SnS₂ [P6₃mc] was studied in r2SCAN+rVV10, where its layer electron affinity equals 5.16 eV, its layer thickness between outermost nuclei equals 2.93 Å, its layer strain when freed equals -0.2 %, its layer spacing in the crystal equals 5.97 Å and its shortest contact between layers equals 3.70 Å. Within r2SCAN+rVV10, C₆H₆NO₆PZn [P2₁/m] is found to have a layer electron affinity of 3.10 eV, a layer thickness between outermost nuclei of 7.94 Å, a layer spacing in the crystal of 7.10 Å and a shortest contact between layers of 1.96 Å.